| crystal | space group | system | method | remark | result | experiment |
|---|---|---|---|---|---|---|
| NaSr2GaP3 | C2/m | - | r2SCAN meta-GGA | - | calculated minimum direct band gap 0.52 eV | - |
| NiAsS3 | C2/m | - | HSE06 hybrid DFT | - | calculated minimum direct band gap 2.37 eV | - |
| Cs$_2$F$_6$IrLi | Fm$\bar{3}$m | - | HSE06 hybrid DFT | - | calculated minimum direct band gap 4.41 eV; calculated energy gap including spin-orbit interaction 4.12 eV; calculated direct band gap with SOC 4.12 eV | - |
| Cu$_2$K$_6$O$_5$ | C2/m | - | HSE06 hybrid DFT | - | calculated minimum direct band gap 2.81 eV | - |
| GeLi$_3$S$_2$ | R$\bar{3}$m | - | r2SCAN meta-GGA | - | calculated minimum direct band gap 0.49 eV | - |
| BaIn$_2$Te$_4$ | I4/m | - | HSE06 hybrid DFT | - | calculated minimum direct band gap 2.38 eV; calculated energy gap including spin-orbit interaction 1.34 eV; calculated direct band gap with SOC 2.24 eV | - |
| Na$_2$O$_6$Si$_2$Zn | Fdd2 | - | HSE06 hybrid DFT | - | calculated minimum direct band gap 5.80 eV; density 3.06 g/cc; energy above the lowest-energy combination of other phases -5 meV atom⁻¹ | density 3.1 g/cm³ (zinc chkalovite) |
| Ge$_2$Se$_6$Sn | C2/c | - | HSE06 hybrid DFT | - | calculated minimum direct band gap 2.01 eV; calculated energy gap including spin-orbit interaction 1.92 eV; calculated direct band gap with SOC 1.92 eV | - |
| As$_2$K$_2$V | Ibam | - | HSE06 hybrid DFT | - | calculated minimum direct band gap 0.87 eV | - |
| PbZrO4 | I41/a | - | HSE06 hybrid DFT | - | calculated minimum direct band gap 2.94 eV | - |
| RbBiMnI6 | P312 | - | r²SCAN+U+rVV10 | - | calculated minimum direct band gap 2.96 eV; calculated energy gap including spin-orbit interaction 1.92 eV | - |
| C$_4$H$_{10}$N$_3$O$_5$P | P$\bar{1}$ | - | HSE06 hybrid DFT | - | calculated minimum direct band gap 4.25 eV; calculated energy gap including spin-orbit interaction 4.18 eV | - |
| InO$_3$Pa | R3m | NM calculation | r²SCANh | - | calculated minimum direct band gap 2.92 eV; density 7.92 g/cc | - |
| Al$_2$SbTe$_4$ | P4/nnc | - | HSE06 hybrid DFT | - | calculated minimum direct band gap 2.07 eV; calculated energy gap including spin-orbit interaction 1.72 eV; calculated direct band gap with SOC 1.89 eV | - |
| Cl$_3$FK$_2$Mg | Immm | - | HSE06 hybrid DFT | - | calculated minimum direct band gap 6.65 eV; calculated energy gap including spin-orbit interaction 6.65 eV | - |
| K$_8$P$_4$Ti | Fd$\bar{3}$m | - | HSE06 hybrid DFT | - | calculated minimum direct band gap 1.26 eV; calculated energy gap including spin-orbit interaction 1.25 eV | - |
| MnNa$_2$S$_6$Sc$_2$ | C2/m | - | HSE06 hybrid DFT | - | calculated minimum direct band gap 1.29 eV | - |
| BiW2Se2S2BrCl2 | P1 | - | HSE06 hybrid DFT | - | calculated minimum direct band gap 1.94 eV | - |
| AuCd$_2$NaS$_4$ | Cmmm | - | r²SCANh | - | calculated minimum direct band gap 0.95 eV; density 5.69 g/cc; energy above the lowest-energy combination of other phases 135 meV atom⁻¹ | - |
| Fe$_2$K$_2$NpO$_6$ | Cm | - | HSE06 hybrid DFT | - | calculated minimum direct band gap 2.08 eV | - |
| ErAgTe2 | P-421m | - | HSE06 hybrid DFT | 4f levels left out | calculated minimum direct band gap 1.45 eV; calculated energy gap including spin-orbit interaction 1.34 eV; calculated direct band gap with SOC 1.38 eV | - |
| BiCaIn$_2$O$_6$ | R3 | - | HSE06 hybrid DFT | - | calculated minimum direct band gap 1.22 eV; calculated energy gap including spin-orbit interaction 0.81 eV | - |
| Ge$_2$N$_3$Na | Cmc2$_1$ | - | GW (G0W0 from r²SCAN) | - | calculated minimum direct band gap 4.55 eV; renormalisation factor Z at the valence-band maximum 0.78; quasiparticle weight at the conduction band minimum 0.82; calculated energy gap including spin-orbit interaction 4.39 eV; calculated direct band gap with SOC 4.55 eV | - |
| Ga$_4$HgMnS$_8$ | P$\bar{4}$ | - | HSE06 hybrid DFT | - | calculated minimum direct band gap 2.94 eV; calculated energy gap including spin-orbit interaction 2.94 eV | - |